Computed values

| crystal | space group | theory | result | observed |
|---|---|---|---|---|
| rhombohedral Li₂MgVF₆ | R3 | r2SCAN+U | energy above hull (E_hull) 20 meV atom⁻¹; density 3.25 g/cc | - |
| NaLiGe2F6 | C2/c | r2SCAN | energy above hull (E_hull) 102 meV atom⁻¹; crystal binding energy relative to isolated atoms 4.12 eV/atom; density 3.05 g/cc | - |
| cubic BaAu₂F₁₂ | P4̄3m | r2SCAN | energy above hull (E_hull) 39 meV atom⁻¹; crystal binding energy relative to isolated atoms 2.97 eV/atom; density 4.66 g/cc; E_form (SOC) -1.714 eV/atom | - |
| cubic TaSBr | F4̄3m | r2SCAN | energy above hull (E_hull) 32 meV atom⁻¹; crystal binding energy relative to isolated atoms 5.21 eV/atom; density 7.16 g/cc; E_form (SOC) -1.121 eV/atom | - |
| monoclinic C₁₆H₁₈O₃ | P2₁ | r2SCAN+rVV10 | energy above hull (E_hull) 183 meV atom⁻¹; crystal binding energy relative to isolated atoms 4.88 eV/atom; density 1.44 g/cc | - |
| half-Heusler TiPtGe | F-43m | r2SCAN | energy above hull (E_hull) 0.0 meV atom⁻¹; crystal binding energy relative to isolated atoms 5.72 eV/atom; density 9.97 g/cc; E_form (SOC) -0.973 eV/atom | - |
| RuOClF | Imm2 | r2SCAN+rVV10 | energy above hull (E_hull) 42 meV atom⁻¹; crystal binding energy relative to isolated atoms 4.24 eV/atom; density 4.79 g/cc | - |
| triclinic C₁₅H₁₅N₅O₂ | P1̄ | r2SCAN+rVV10 | energy above hull (E_hull) 190 meV atom⁻¹; crystal binding energy relative to isolated atoms 5.02 eV/atom; density 1.43 g/cc | - |
| CrSBr | Pmmn | r2SCAN+rVV10 | energy above hull (E_hull) 0.0 meV atom⁻¹; crystal binding energy relative to isolated atoms 3.84 eV/atom; density 4.09 g/cc | density 4.148 g/cm³ (single crystal, 100 K, single-crystal XRD) |
| monoclinic Ca₄YbO(BO₃)₃ | Cm | r2SCAN | energy above hull (E_hull) 9 meV atom⁻¹; crystal binding energy relative to isolated atoms 6.36 eV/atom; density 3.97 g/cc; E_form (SOC) -3.178 eV/atom | - |
| monoclinic NaCeSn₂Br₈ | P2/m | r2SCAN+U | energy above hull (E_hull) 35 meV atom⁻¹; density 4.07 g/cc | - |
| rhombohedral SiO₂ | R3̄ | r2SCAN | energy above hull (E_hull) 16 meV atom⁻¹; crystal binding energy relative to isolated atoms 6.46 eV/atom; density 1.86 g/cc | SiO2 (amorphous, silica glass): cohesive energy 6.42 eV per atom (mean atomisation enthalpy); SiO2 (hexagonal quartz-like): density 2.65 g/cm³ |
| monoclinic Ba₂CeTiO₆ | C2/m | r2SCAN | energy above hull (E_hull) 12 meV atom⁻¹; crystal binding energy relative to isolated atoms 6.38 eV/atom; density 6.23 g/cc | - |
| rhombohedral Cs₃AgS₂ | R3̄c | r2SCAN+rVV10 | energy above hull (E_hull) 0.0 meV atom⁻¹; crystal binding energy relative to isolated atoms 3.01 eV/atom; density 3.99 g/cc | - |
| C14H10N2O4S | P-1 | r2SCAN+rVV10 | energy above hull (E_hull) 363 meV atom⁻¹; crystal binding energy relative to isolated atoms 5.12 eV/atom; density 1.60 g/cc | - |
| triclinic C₁₁H₁₉NO | P1̄ | r2SCAN+rVV10 | energy above hull (E_hull) 83 meV atom⁻¹; crystal binding energy relative to isolated atoms 4.48 eV/atom; density 1.15 g/cc | - |
| triclinic C₄H₂₀B₂₀Te₄ | P1̄ | r2SCAN+rVV10 | energy above hull (E_hull) 97 meV atom⁻¹; crystal binding energy relative to isolated atoms 4.48 eV/atom; density 2.46 g/cc; E_form (SOC) -0.030 eV/atom | - |
| monoclinic RbUO₃Br | P2₁/m | r2SCAN | energy above hull (E_hull) 0.0 meV atom⁻¹; crystal binding energy relative to isolated atoms 5.52 eV/atom; density 5.55 g/cc; E_form (SOC) -2.862 eV/atom | - |
| orthorhombic YMgInTe₃ | Cmcm | r2SCAN+rVV10 | energy above hull (E_hull) 65 meV atom⁻¹; crystal binding energy relative to isolated atoms 3.77 eV/atom; density 5.24 g/cc; E_form (SOC) -1.043 eV/atom | - |
| trigonal NiPdV₂O₈ | P3̄m1 | r2SCAN+U | energy above hull (E_hull) 133 meV atom⁻¹; density 4.42 g/cc | - |
| trigonal AlPaGeO₆ | P3̄1c | r2SCAN | energy above hull (E_hull) 6 meV atom⁻¹; crystal binding energy relative to isolated atoms 6.45 eV/atom; density 7.14 g/cc; E_form (SOC) -3.034 eV/atom | - |
| CsH3P2O6 | P-1 | r2SCAN | energy above hull (E_hull) 38 meV atom⁻¹; crystal binding energy relative to isolated atoms 4.44 eV/atom; density 2.84 g/cc | - |
| monoclinic K₃Cu₂NiF₉ | C2 | r2SCAN+U | energy above hull (E_hull) 10 meV atom⁻¹; density 4.01 g/cc | - |
| tetragonal YCuMg₃₀O₃₂ | P4/mmm | r2SCAN | energy above hull (E_hull) 50 meV atom⁻¹; crystal binding energy relative to isolated atoms 5.25 eV/atom; density 3.79 g/cc | - |